Computed values

Formula & Space group & Theory & Remark & Result \\
\hline
trigonal Lu2YLa3O9 & P3m1 & DFT-r2SCAN & - & cell volume 220.5 Å³; number of formula units Z 1 \\
alpha-GaO(OH) & Pnma & vdW-DF3-opt2 & - & cell volume (Z = 4) 133.4 Å³ \\
tetragonal In & I4/mmm & HSE06+D3 & - & cell volume (2 atoms) 49.52 Å³ \\
trigonal Pb6STe5 & P-3m1 & DFT (LDA) & - & cell volume (12 atoms) 368.1 Å³ \\
orthorhombic BeSr2Ba2O5 & Cmcm & DFT-r2SCAN & - & cell volume 684.8 Å³; number of atoms in the cell 40 \\
tetragonal ordered Hf0.5Ti0.5Al3 & P4/mmm & MACE-MPA-0 (machine-learned potential) & - & cell volume (8 atoms) 129.9 Å³; volume per atom 16.24 Å³ \\
triclinic C9H11N3O2S & P-1 & r2SCAN+rVV10 & - & cell volume 489.8 Å³; number of formula units Z 2 \\
tetragonal Ru3V2Y & P4/mmm & DFT-PBEsol & - & cell volume 90.69 Å³; number of atoms in the cell 6 \\
monoclinic CsDy(C2O4)(SO4)·H2O & P21/c & DFT-r2SCAN & - & cell volume (64 atoms) 857.0 Å³ \\
monoclinic VTi2Li2N5 & P21/c & DFT-r2SCAN & - & cell volume (Z = 8) 866.4 Å³ \\
VMoB2 & Cc & DFT-PBEsol & - & cell volume 306.3 Å³; number of formula units Z 8; volume per atom 9.572 Å³ \\
NbAl4 & I4/m & optB88-vdW & - & cell volume (10 atoms) 164.7 Å³ \\
tetragonal CoMn & P4/mmm & LAK & doubtful & cell volume 27.14 Å³; number of atoms in the cell 2; volume per atom 13.57 Å³ \\
orthorhombic KCNTe & Pbcm & LAK & - & cell volume 416.5 Å³; number of atoms in the cell 16 \\
trigonal Ru3AlHf2 & P-3m1 & DFT-PBE & - & cell volume (6 atoms) 95.66 Å³ \\
cubic Mo3Nb & Pm-3n & DFT-PBEsol & - & cell volume 129.0 Å³; number of formula units Z 2; volume per atom 16.13 Å³ \\